With DFT (r2SCAN), we obtain for a (110) slab of Ca3Ti2O7 in Cmc21, orthorhombic (terminated by O (out of CaO) over Ca (out of CaO) and O) an outward relaxation of surface O atoms relative to the slab center of -0.25 Å.

Calculations on Zr3Ni3PdAs4 in Pm, monoclinic with DFT (r2SCAN) yield an elastic tensor component C11 of 201 GPa, an elastic tensor component C12 of 95.9 GPa, an elastic tensor component C13 of 95.4 GPa, an elastic tensor component C22 of 223 GPa, an elastic tensor component C23 of 109 GPa and an elastic tensor component C33 of 247 GPa.

Calculations on Ti4Cr2Ga3C3 in C2/c, monoclinic with DFT (r2SCAN) yield a largest local spin moment inside an integration sphere of 1.49 μB and a stabilization energy of the best altermagnetic state over the best competing magnetic state of -95 meV per magnetic atom.

With DFT (r2SCAN), we obtain for ordered Mg0.75Cd0.25S in P-43m, cubic a max. EO coefficient r_ij of 0.94 pm/V, a maximum n³r of 7.92 pm/V, a largest electro-optic n³r normalised to the permittivity along the field of 1.16 pm/V and an index of refraction of 2.033.

With optB88-vdW, we obtain for Nb3WMo3 in Fmm2, orthorhombic (ε_[010] = -2.25%, uniaxial) an electronic density of states near the Fermi level (within about 0.2 eV) of 0.614 states/eV per atom.

With DFT (r2SCAN), we obtain for V3Mo2Rh in P4/mmm, tetragonal a volume per atom of 14 Å³ per atom.

Calculations on FeGaO3 in P1, triclinic with r2SCAN+U yield an electron effective mass m_n* (density of states) of 12 m₀, a conduction band effective density of states N_c at 300 K of 1e+21 cm⁻³, a ΔE to next CB (same spin) of 0.01 eV, an energy of the opposite-spin conduction band minimum above the CBM of 0.05 eV, an effective mass of holes of 6.7 m₀ and a m*_DOS,h of 3.7 m₀.

With HSE06+BSE, we obtain for AlB7N8 in P3m1, trigonal (-1% biaxial strain parallel to (0001)) a binding energy of the first direct exciton of 0.843 eV, an energy of the first bright exciton of 5.037 eV and a n(589 nm) with excitonic effects of 2.151.